{"formula": "Mg3In2Sn4", "sg": "C2/m, No. 12", "xc": "r²SCAN", "CIE 1976 lightness": 93, "a* coordinate in CIELAB color space": 0.00, "CIELAB b*": -1, "CIELAB chroma": 1}
{"formula": "Sr2PdPtGa4", "sg": "Amm2", "xc": "r²SCAN", "CIE 1976 lightness": 78, "a* coordinate in CIELAB color space": 6, "CIELAB b*": 11, "CIELAB chroma": 13}
{"formula": "Ta5Mo4Zn", "sg": "P4/mmm, No. 123", "xc": "r²SCAN", "CIE 1976 lightness": 79, "a* coordinate in CIELAB color space": 1, "CIELAB b*": 4, "CIELAB chroma": 4}
{"formula": "LaRuGa5", "sg": "P4/mmm, No. 123", "xc": "r²SCAN", "CIE 1976 lightness": 77, "a* coordinate in CIELAB color space": 0.00, "CIELAB b*": -2, "CIELAB chroma": 2}
{"formula": "ScAu2In", "sg": "Fm-3m", "xc": "r²SCAN", "CIE 1976 lightness": 82, "a* coordinate in CIELAB color space": 1, "CIELAB b*": 12, "CIELAB chroma": 12}
{"formula": "Ba2PtSn3", "sg": "Pmm2, No. 25", "xc": "r²SCAN", "CIE 1976 lightness": 73, "a* coordinate in CIELAB color space": -1, "CIELAB b*": 1, "CIELAB chroma": 2}
{"formula": "PaPt5", "sg": "F-43m, No. 216", "xc": "r²SCAN", "CIE 1976 lightness": 83, "a* coordinate in CIELAB color space": 2, "CIELAB b*": 1, "CIELAB chroma": 2}
{"formula": "BaCuAl", "sg": "P213, No. 198", "xc": "r²SCAN", "CIE 1976 lightness": 82, "a* coordinate in CIELAB color space": -4, "CIELAB b*": 8, "CIELAB chroma": 9}
{"formula": "TiVPd", "sg": "P4/nmm", "xc": "r²SCAN", "CIE 1976 lightness": 80, "a* coordinate in CIELAB color space": -1, "CIELAB b*": 3, "CIELAB chroma": 3}
{"formula": "CaAuAl4", "sg": "Cmcm, No. 63", "xc": "r²SCAN", "CIE 1976 lightness": 83, "a* coordinate in CIELAB color space": 1, "CIELAB b*": -2, "CIELAB chroma": 2}
{"formula": "Ag6ZnSb", "sg": "P-1", "xc": "r²SCAN", "CIE 1976 lightness": 85, "a* coordinate in CIELAB color space": 1, "CIELAB b*": 0.00, "CIELAB chroma": 1}
{"formula": "Ca3AuGa3", "sg": "C2/m", "xc": "r²SCAN", "CIE 1976 lightness": 79, "a* coordinate in CIELAB color space": -1, "CIELAB b*": 6, "CIELAB chroma": 6}